According to r²SCAN, CoSe₃Y₄ (P2/c) has an elastic constant C44 of 47.1 GPa, an elastic constant C55 of 51.7 GPa, an elastic constant C66 of 40.1 GPa, an elastic constant C15 of -9.9 GPa, an elastic constant C25 of 7.5 GPa and an elastic constant C35 of 0.3 GPa.
At the r²SCAN level, La2Ag6Al3 (P-62m) shows an unscreened free-electron (Drude) plasma energy of 3.44 eV, a minimum unscreened ħω_p over polarizations of 3.10 eV, a lowest plasmon energy ħω_pl of 9.55 eV, a plasmonic quality factor −ε1/ε2 at 633 nm of 0.84, a total solar absorptance of an opaque surface of 35 % and a daylight transmission at 10 nm thickness of 34 %.
At the r2SCAN + SOC level, Nb₂Se₉ (P1̄) (remark: The undoped crystal's own electrons and holes change the coefficient by 10 μV/K or more up to 10¹⁸ per cm³ at 600 K and up to 10¹⁹ at 900 K, and the second set's often at heavier doping and lower temperature too. Those values, of which some even have their sign reversed, hang on the gap, and on giving electrons and holes the same relaxation time. r2SCAN usually makes a gap too narrow. HSE06 gives these bands a gap of 1.48 eV) shows an intrinsic σ/τ at 600 K of 0.0019 ×10¹⁸ per Ω m s and an intrinsic σ/τ at 900 K of 0.052 ×10¹⁸ per Ω m s.
At the r2SCAN+rVV10 level, Br₆HgOs (C2/c) shows a closest Os–Br contact distance of 2.42 angstrom and a closest Hg–Br contact distance of 2.70 angstrom.